Simulation summary

We ran HSE on Cs2KYbBr6 [Fm-3m] and found that its largest absolute integrated magnetization in any Yb atomic sphere is 0.98 Bohr magnetons.
We ran r²SCAN on SrSc4Ni5 [P4/mmm] and found that its ħω_p (intraband, unscreened) is 4.74 eV, its lowest principal unscreened plasma frequency is 2.48 eV, its lowest plasmon energy is 12.43 eV, its Q_LSP (−ε′/ε″) at 633 nm is 0.25, its absorptance averaged over the solar spectrum in the opaque limit is 40 % and its luminous transmittance of a 10 nm thick film is 44 %.
When a dilute Ti solute in Ti3P-type Nb3Si [P42/n] is calculated with r²SCAN (remark: it replaces Nb; with a chemical potential of 0.0 eV for the replaced atom), the dissolution energy from the elemental solute is -0.18 eV.
When NaTl5Br6 [C2/m] is calculated with r²SCAN+rVV10, the conduction-band effective mass along b is 0.37 m_e, the m_e* at 17° from the (100) plane normal is 0.38 m_e and the m_e* at 17° from c is 0.41 m_e.
We ran r²SCAN on a (100)-oriented surface of LaPS [Pnma] (terminated by P over LaS, from the bulk band edges) and found that its E_vac − E_CBM is 3.5 eV.
When AgGaGeO4 [I-4] is calculated with r²SCAN, the maximum e_33 over all directions is 0.37 C/m², the maximum longitudinal piezoelectric strain constant is 7.1 pC/N, the max. shear d coefficient is 17.0 pC/N, the abs(d_h) is 0.0 pC/N, the largest longitudinal piezoelectric voltage constant is 103 mV m/N and the highest thickness coupling coefficient k_t² is 1.9 %.
We ran r²SCAN on a (11-20)-oriented surface of La3CuSnS7 [P6_3] (terminated by La over La and 2 S, from the bulk band edges) and found that its E_vac − E_CBM is 1.8 eV.
We ran r²SCAN on the (110) surface of TaH2 [Fm-3m] (ending in half a plane of TaH2 over TaH2) and found that its surface formation energy is 1.4 J/m².
We ran r²SCAN+rVV10 on YPtTiTe5 [P2_1/m] and found that its density ρ is 7.31 g/cm3, its energy above the convex hull of competing phases is 84 meV/atom, its cohesive energy E_c is 4.38 eV/atom and its density of states at the Fermi level is 0.24 per eV per atom.
We ran r²SCAN+rVV10 on the SrAgP (10-10)/MnO2 (100) interface and found that its work of separation W_sep is 0.83 J/m², its shortest distance across the interface is 2.09 Å and its interface dipole potential step ΔV is -3.27 eV.
When Al2Si2O7 [P2_1/m] is calculated with SevenNet-0 (machine-learned potential), the cell volume per atom is 11 Å^3/atom.
We ran r²SCAN+rVV10 on NbNiTe2 [P2_1/c] and found that its maximum ρλ over the transport axes is 82.1 ×10⁻¹⁶ Ω m².